Computed values

Formula & Space group & Theory & Result \\
\hline
SbAsTeSe$_2$ & R3m & rev-vdW-DF2 & cell volume V (hexagonal axes, 15 atoms) 400.5 Å³ \\
Li$_2$In$_2$GeSe$_6$ & Cc & HSEsol & unit-cell volume 1122 Å³; number of formula units Z 4; volume per atom 25.50 Å³ \\
Sc$_2$HfWOs$_4$ & R-3m & r2SCAN & unit cell volume (hexagonal axes, 24 atoms) 387.1 Å³; volume per atom 16.13 Å³ \\
Si2Se3 & Pnma & r2SCAN+rVV10 & unit cell volume (20 atoms) 453.2 Å³; volume per atom 22.66 Å³ \\
CuPbAsO$_4$ & P-1 & PBEsol & volume of the unit cell 211.4 Å³; number of formula units Z 2 \\
In$_5$P$_4$As & Imm2 & PBEsol & unit cell volume 518.9 Å³; number of formula units Z 2 \\
Ba$_3$BiO & Pm-3m & PET-OMAD-S (machine-learned potential) & cell volume V 156.3 Å³; number of formula units Z 1 \\
In$_2$GeO & R-3m & LDA & conventional cell volume (hexagonal axes, 24 atoms) 445.3 Å³; volume per atom 18.56 Å³ \\